First-principles data

At the DFT (r2SCAN) level, indium(III) iodide (Fddd, orthorhombic) shows a conventional cell volume (Z = 16) of 2659 Å³ and a volume per atom of 41.55 Å³. At the hybrid DFT (HSE06) level, S1 Se1 Ti1 (Pnma, orthorhombic) shows a conventional cell volume of 279.5 Å³ and a number of formula units Z of 4. At the DFT-PBEsol level, chalcopyrite zinc germanium nitride shows a conventional cell volume of 180.6 Å³ and a number of formula units Z of 4. According to DFT (r2SCAN), In5 Li1 Se8 (P-42m, tetragonal) has a conventional cell volume of 403.5 Å³ and a number of formula units Z of 1. According to DFT-PBEsol, C1 Ge1 Si6 (R3m, rhombohedral) has a conventional cell volume (hexagonal axes, Z = 3) of 432.5 Å³. According to PBE+D3, Cl4 Cu1 Ga1 (Cmmm, orthorhombic) has a conventional cell volume of 252.6 Å³ and a number of atoms in the cell of 12. At the DFT-PBEsol level, barium sulfide (P6_3/mmc, hexagonal) shows a conventional cell volume of 127.4 Å³, a number of formula units Z of 2 and a volume per atom of 31.84 Å³. According to Stillinger-Weber (force field), Hg4 S1 Se3 Te2 Zn2 (Cm, monoclinic) has a conventional cell volume (48 atoms) of 1310 Å³. According to DFT-PBEsol, MgHgSn2As2P2 (C2) has a conventional cell volume of 420.1 Å³ and a number of formula units Z of 2. According to r2SCAN+D3(BJ)-ATM, Al2 B3 Zr5 (R-3m, rhombohedral) has a conventional cell volume (hexagonal axes, 30 atoms) of 532.8 Å³ and a volume per atom of 17.76 Å³. According to DFT-PBEsol, Ba1 Li4 Te3 (P4/mmm, tetragonal) has a conventional cell volume (8 atoms) of 204.0 Å³. According to SevenNet-l3i5 (machine-learned potential), Ag2 Al2 Ge1 O6 (C2/m, monoclinic) has a conventional cell volume (22 atoms) of 258.1 Å³. According to DFT (r2SCAN), Ba1 Cu3 O12 Ti4 (Im-3, cubic) has a conventional cell volume (40 atoms) of 419.2 Å³. At the PET-MAD-S 1.6 (machine-learned potential) level, K2MgZrSeS3 (Pm) shows a conventional cell volume (8 atoms) of 190.4 Å³ and a volume per atom of 23.80 Å³. At the DFT-PBEsol level, Hf1 O6 Sc2 Zn1 (R-3, rhombohedral) shows a conventional cell volume (hexagonal axes) of 361.2 Å³ and a number of formula units Z of 3. At the DFT (LDA) level, HgAlGaSe2 (C2/m) shows a conventional cell volume of 503.4 Å³, a number of formula units Z of 4 and a volume per atom of 25.17 Å³. At the DFT-PBEsol level, silver tantalate (C2/m, monoclinic) shows a conventional cell volume of 576.3 Å³ and a number of formula units Z of 8. According to SevenNet-0+D3(BJ) (machine-learned potential), Ge2 In1 O7 Sc1 (C2, monoclinic) has a conventional cell volume of 284.8 Å³ and a number of formula units Z of 2. According to r2SCAN+D4, K2Si2O5 (Cc) has a conventional cell volume (108 atoms) of 1630 Å³. According to DFT (r2SCAN), Si1 Sn1 (Fm-3m, cubic) has a conventional cell volume of 177.2 Å³ and a number of formula units Z of 4. According to hybrid DFT (HSE06), Al1 Mg1 Y2 (P4/mmm, tetragonal) has a conventional cell volume (Z = 1) of 101.2 Å³. According to r2SCAN+rVV10, Au2 K2 Te4 U1 (C2/m, monoclinic) has a conventional cell volume of 555.8 Å³ and a number of atoms in the cell of 18. According to MS0, rubidium carbodiimide (C2/m, monoclinic) has a conventional cell volume of 210.1 Å³ and a number of formula units Z of 2. According to r2SCAN+D3(BJ)+SOC, selenium (R-3, rhombohedral) has a conventional cell volume (hexagonal axes) of 493.1 Å³, a number of atoms in the cell of 18 and a volume per atom of 27.39 Å³.